| formula | symmetry | theory | result |
|---|---|---|---|
| ε-FeSi | P213 | PBEsol | unit-cell volume 85.36 Å³; number of atoms in the cell 8 |
| TiPbN2 | R-3m, rhombohedral | PBE | unit-cell volume (hexagonal axes) 158.7 Å³; number of formula units Z 3 |
| MgCaSr2Cl8 | Cmmm, orthorhombic | TM | unit-cell volume 687.2 Å³; number of atoms in the cell 24 |
| Al3GaN3P | Cm, monoclinic | LDA | unit-cell volume (Z = 2) 200.6 Å³; volume per atom 12.54 Å³ |